crystal & symmetry & system & functional & result \\
\hline
IrPdAl2 & Fm-3m & 193Ir Mössbauer spectroscopy & r2SCAN & δ(Ir) relative to metallic Ir 0.30 mm/s; Ir quadrupole splitting 0.00 mm/s \\
TaFeNiIr & Pmmm & 193Ir Mössbauer spectrum & r2SCAN & δ(Ir) relative to metallic Ir 1.24 mm/s \\
Ti2Mn2RhIrGe2 & P-4m2 & 193Ir Mössbauer spectroscopy & r2SCAN & δ(Ir) relative to metallic Ir 0.21 mm/s \\
Ca3Ir2As4 & C2/m & 193Ir Mössbauer spectroscopy & r2SCAN & δ(Ir) relative to metallic Ir -0.45 mm/s \\
La3Ir2CuIn3 & P-62m & 193Ir Mössbauer spectroscopy & r2SCAN & δ(Ir) relative to metallic Ir 1.44 mm/s \\
ScIrCuIn & F-43m & 193Ir Mössbauer spectrum & r2SCAN & δ(Ir) relative to metallic Ir 0.67 mm/s; Ir quadrupole splitting 0.00 mm/s \\
V4IrGaC2 & P-6m2 & 193Ir Mössbauer spectroscopy & r2SCAN & δ(Ir) relative to metallic Ir 0.55 mm/s \\
Ta3IrN & Cmcm & 193Ir Mössbauer spectroscopy & r2SCAN & δ(Ir) relative to metallic Ir 1.31 mm/s \\
SrNi2Ir & R-3m & 193Ir Mössbauer spectrum & r2SCAN & δ(Ir) relative to metallic Ir 1.77 mm/s \\
Ac4IrBr5 & Immm & 193Ir Mössbauer spectroscopy & r2SCAN+rVV10 & δ(Ir) relative to metallic Ir 3.13 mm/s \\
V6MoIr & Amm2 & 193Ir Mössbauer spectroscopy & r2SCAN & δ(Ir) relative to metallic Ir 2.08 mm/s \\
Ir2Al3 & P-3m1 & 193Ir Mössbauer spectroscopy & r2SCAN & δ(Ir) relative to metallic Ir 0.50 mm/s \\